Crystal & Space group & Theory & Result \\
\hline
RbTaCl$_6$ & C2/m, #12 & DFT-r2SCAN & conventional cell volume 467.3 Å³; number of formula units Z 2 \\
NiAg$_7$ & Fm$\bar{3}$m, #225 & SevenNet-l3i5 (machine-learned potential) & cell volume 549.0 Å³; number of atoms in the cell 32 \\
TaSbO$_5$ & Cmcm, #63 & DFT-PBE & conventional cell volume 526.6 Å³; number of formula units Z 4; volume per atom 18.81 Å³ \\
Al$_4$BAs$_5$ & R3m, #160 & DFT-PBEsol & unit-cell volume (hexagonal axes) 630.9 Å³; number of atoms in the cell 30 \\